Computed values

Calculations on TaON (11$\bar{1}$) (P2$_1$/c) with a CdZnTe$_2$ (100) (P$\bar{4}$m2) [zincblende (110)] overlayer with r2SCAN+rVV10 yield a W$_{sep}$ of 0.43 J m-2, a shortest interfacial contact distance of 2.38 Å and a potential step due to the interface dipole of -0.01 eV.
With HSE06, we obtain for Ga 2p3/2 core-level photoemission in CuAu-ordered GaAlAs$_2$ an E$_B$ referred to the valence-band maximum (VBM) of 1113.56 eV.
With HSE06, we obtain for CeS$_4$Cl$_4$ [P$\bar{1}$] a max abs(m) in Ce atomic spheres of 0.70 μB.
Calculations on CsH$_2$N [P2$_1$/m] with PBEsol yield a mean Cs-site bond distance (CN = 11) of 3.188 Å.
Calculations on a $\mathrm{Ba_{Rb}}$ center in Rb$_2$YScTe$_4$ [P2/m] (Wyckoff site 1e at 0.5, 0.5, 0, growth conditions giving the lowest defect formation energy) with r2SCAN+rVV10 with HSE06 band edges yield a defect formation energy ΔH$_D$,q (q = +1, E$_F$ = E$_V$) of -0.96 eV and a defect formation energy ΔH$_D$,q (q = 0, E$_F$ = E$_V$) of 0.75 eV.
With r2SCAN, we obtain for a $\mathrm{Pb_{Sc}}$ center in Sc$_4$C$_3$ [I$\bar{4}$3d] (1 out of 16) a total spin magnetic moment of the cell of 1 μB and a maximum site-projected spin moment of 0.073 μB.
With r2SCAN, we obtain for Sr$_2$HoReO$_6$ [Fm$\bar{3}$m] an ε$_2$^inter(3 eV) of 0.01 and an ε$_2$^inter(5 eV) of 4.9.
Calculations on CaMoF$_6$ [R$\bar{3}$] with r2SCAN+U (remark: without LO-TO splitting) yield a maximum zone-center phonon frequency (no LO-TO splitting) of 628 cm-1.
Calculations on CaIn$_2$PbCl$_6$ [R3] with r2SCAN yield a theoretical electronic band gap of 3.7 eV.
With HSE06, we obtain for rubidium thiocyanate [Pnma] a theoretical E$_g$^dir of 5.25 eV and a theoretical energy gap including spin-orbit interaction of 5.19 eV.
Calculations on Ag3AlSn [P21/m] with r2SCAN yield a volume per atom of 19 Å³/atom.
Calculations on NiAu$_5$ [Amm2] with r2SCAN yield a Ni spin moment magnitude (with SOC) of 0.72 μB.
Calculations on interstitial Au in Ba4AgAuO6 [Cmcm] with r2SCAN with HSE06 band edges (remark: further charges may be stable) yield a (1+/0) level relative to the valence band maximum of 2.08 eV, a donor ionization energy (1+/0) of 0.98 eV and an acceptor ionization energy (0/1-) of 2.24 eV.
With PBEsol, we obtain for a (100)-oriented film of V$_3$C (approx. thickness 8 Å, W instead of the outermost V) a mean nearest-neighbor separation of 2.022 Å, a vertical height h between the lowest and highest atoms of 6.998 Å and a d$_{NN}$ between a substituted site and the rest of the film of 2.036 Å.
Calculations on Ga$_2$Ti$_5$N$_3$ [R$\bar{3}$m] with r2SCAN yield a K$_0$ of 185 GPa.
Calculations on P63/mmc WS2(0001) on F-43m InSb(111)A with r2SCAN+rVV10 yield a W$_{sep}$ of 0.330 J m-2 and a shortest interfacial contact distance of 3.33 Å.